DFT results

Within revPBE, A15 V$_{3}$Ge in Pm$\bar{3}$n is found to have a net magnetic moment of 0.00 μB/formula unit. Within r2SCAN meta-GGA, orthorhombic Al$_{2}$Ga$_{3}$Ti$_{3}$ in Pmmm is found to have a net magnetic moment per formula unit of 0.00 μB. Within r2SCAN meta-GGA, hexagonal PbRuGd in P$\bar{6}$2m is found to have a total spin moment of 7.00 μB per formula unit. tetragonal Sn$_{3}$Pd$_{12}$Fe in P4/mmm was studied in r2SCAN meta-GGA, where its net magnetic moment per formula unit equals 4.77 μB. triclinic AuRh$_{4}$Mn in P$\bar{1}$ was studied in DFT (PBEsol), where its total spin moment per formula unit equals 0.00 μB. Within DFT (PBE), orthorhombic FeCo in Cmmm is found to have a net magnetic moment of 4.41 μB/formula unit. rhombohedral Ga$_{2}$Fe$_{2}$Te$_{5}$ in R$\bar{3}$m was studied in r2SCAN meta-GGA, where its magnetic moment equals 0.00 μB per formula unit. Within DFT (PBEsol), orthorhombic In$_{3}$AlRh$_{2}$Au$_{2}$Fe$_{4}$Hf$_{4}$ in Fmm2 (remark: doubtful; another spin order may be lower) is found to have a net magnetic moment of 0.54 μB per formula unit. K2SrCu2Ge2Se6 in C2 was studied in r2SCAN meta-GGA, where its total spin moment per formula unit equals 0.00 μB. Within r2SCAN meta-GGA, tetragonal Au$_{2}$Lu in I4/mmm is found to have a net magnetic moment of 0.00 μB per formula unit. Pd2SeS3 in P1 was studied in r2SCAN+rVV10, where its total spin moment equals 0.00 μB per formula unit. Within r2SCAN meta-GGA, rhombohedral SbTeO$_{3}$Cl in R32 is found to have a total spin moment of 0.00 μB/formula unit. Within r2SCAN+rVV10, orthorhombic Sn$_{2}$Cs$_{7}$Cl$_{11}$ in Pmm2 is found to have a net magnetic moment of 0.00 μB per formula unit. hexagonal VSeTe in P$\bar{6}$m2 was studied in DFT-LDA (remark: another spin order may be lower), where its magnetic moment per formula unit equals 0.69 μB. hexagonal Co$_{5}$Fe in P$\bar{6}$2m was studied in r2SCAN meta-GGA, where its net moment equals 11.50 μB per formula unit. Within TPSSh, triclinic FeTeCl$_{7}$ in P1 (remark: other calculations of this phase find no net moment) is found to have a total magnetic moment of 5.00 μB per formula unit. Within HSEsol, B3 aluminum arsenide is found to have a magnetic moment of 0.00 μB/formula unit. orthorhombic RbGe$_{3}$As$_{3}$ in Pnma was studied in r2SCAN meta-GGA, where its net magnetic moment per formula unit equals 0.00 μB. Within r2SCAN meta-GGA, tetragonal In$_{2}$NbTi$_{2}$Li in P4/mmm (remark: the magnetic order is undecided) is found to have a net magnetic moment of 0.29 μB per formula unit. monoclinic V$_{2}$LaK$_{3}$O$_{8}$ in C2/m was studied in r2SCAN meta-GGA, where its net moment equals 0.00 μB/formula unit. Na2Sr2(O2)3 in C2/m was studied in HSEsol, where its net moment equals 0.00 μB/formula unit. tetragonal Cu$_{2}$Ni$_{5}$Fe in I4/mmm was studied in r2SCAN meta-GGA, where its magnetic moment equals 6.20 μB per formula unit. Within r2SCAN meta-GGA, monoclinic Ir$_{3}$Rh$_{2}$Fe$_{4}$ in C2/m is found to have a net moment of 0.00 μB/formula unit. Within r2SCAN meta-GGA, hexagonal Co$_{3}$Fe$_{3}$LiP$_{4}$ in P$\bar{6}$m2 is found to have a net moment of 0.00 μB/formula unit.